Simulation summary

PBE predicts that NiPrGe (#62) (remark: 4f moments left out) has a net spin moment of 0.00 μB/atom.
r²SCAN+U+rVV10 predicts that MoV2Cl7 (#9) has a net spin moment of 0.00 μB/atom.
r²SCAN+U predicts that AlMnF5 (#15) has a net spin moment of 0.00 μB/atom.
r²SCAN predicts that In2Mg3N4 (#164) has a net spin moment of 0.00 μB/atom.
r²SCAN gives NiCs4O2Br3 (#2) a net spin moment of 0.10 μB/atom.
r²SCAN+rVV10 gives TlLaSnTe3 (Imm2) a net spin moment of 0.00 μB/atom.
r²SCAN+rVV10 predicts that Au2PdCl4 (#2) has a net spin moment of 0.00 μB/atom.
HSEsol predicts that InCs2SbCl6 (#225) has a net spin moment of 0.00 μB/atom.
r²SCAN gives ZrCaS2 (#166) a net spin moment of 0.00 μB/atom.
r²SCAN gives monoclinic NbFeO4 (#13) a net spin moment of 0.00 μB/atom.
r²SCAN gives α-BeSO4 a net spin moment of 0.00 μB/atom.
r²SCAN gives BeNaH3 perovskite a net spin moment of 0.00 μB/atom.
r²SCAN+D4 predicts that Bi2O2Se (#139) has a net spin moment of 0.00 μB/atom.
r²SCAN+D4 gives Ga13Sb10H3Te3 (Cm) a net spin moment of 0.00 μB/atom.
r²SCAN+rVV10 predicts that Cu4TlBr5 (#82) has a net spin moment of 0.00 μB/atom.
r²SCAN+rVV10 predicts that WCs2O4 (#227) has a net spin moment of 0.00 μB/atom.